First-principles data

We ran DFT-r2SCAN on Mo$_{2}$Ni$_{3}$P (space group P6$_{3}$/mmc) (metal: Zn, role: anode) and found that its mean voltage with Zn down to 0.05 V is 0.08 V, its capacity for Zn down to 0.05 V is 2620 mAh/g and its change of volume with Zn down to 0.05 V is 382 %.
When Pt2NiRu5 (space group I4/mmm) is calculated with DFT-r2SCAN, the energy of formation is 0.13 eV/atom.
We ran DFT-r2SCAN on Ga$_{2}$MoO$_{5}$ (space group P$\bar{1}$) and found that its density is 5.77 g/cm³, its energy above competing phases is 44 meV/atom and its cohesive energy is 5.24 eV/atom.
When Y$_{2}$Mo$_{2}$O$_{7}$ (space group I4$_{1}$/a) is calculated with PBEsol+U, the strongest infrared line is 382 cm-1, the strongest infrared line's intensity is 2816 km/mol, the total infrared intensity is 12956 km/mol and the highest polar longitudinal frequency is 687 cm-1.
We ran DFT-r2SCAN on the (1 0 1) facet of Fe$_{7}$Ir (space group P4/mmm) (top layer 2 Fe, then FeIr) and found that its work function is 3.94 eV.
When BiZnCl$_{5}$ (space group C2/c) is calculated with r2SCAN+rVV10, the calculated least direct gap with spin-orbit coupling is 2.16 eV.
When K$_{6}$AuI$_{5}$ (space group C2/m) is calculated with r2SCAN+rVV10, the mean Bader charge (K) is 0.82 e, the mean Bader charge (Au) is -0.82 e and the mean Bader charge (I) is -0.82 e.
When the (1 0 1) facet of ScFeSi (space group Pnma) (top layer ScSi, then Sc) is calculated with DFT-r2SCAN, the work function is 3.34 eV.
When Pr$_{2}$AlGe$_{6}$ (space group C2/m) is calculated with DFT-r2SCAN, the shear modulus is 45.4 GPa, the Young's modulus is 114 GPa, the Poisson ratio is 0.26, the density is 6.39 g/cm³, the hydrostatic bulk modulus is 78.0 GPa and the universal anisotropy index is 0.42.
When MnInBr$_{3}$ (space group Pnma) is calculated with r2SCAN+U+rVV10, the field gradient Vzz (Mn) is 0.99 ×10²¹ V/m², the field gradient's asymmetry (Mn) is 0.88, the quadrupole coupling size (Mn) is 7.91 MHz, the highest NQR line (Mn) is 2.13 MHz, the field gradient Vzz (In) is -2.35 ×10²¹ V/m² and the field gradient's asymmetry (In) is 0.30.
When ZrZnInAl (space group Pmmm) is calculated with DFT-PBEsol, the lowest optical phonon at the zone centre (negative if imaginary) is 123.9 cm⁻¹, the electron-phonon coupling constant λ is 0.178 and the electrons' mean free path at 300 K is 21.65 nm.
We ran DFT-r2SCAN on In$_{2}$Al$_{4}$O$_{9}$ (space group P$\bar{3}$c1) and found that its energy above hull is 79 meV/atom, its cohesive energy is 5.73 eV/atom and its density is 5.42 g/cm³.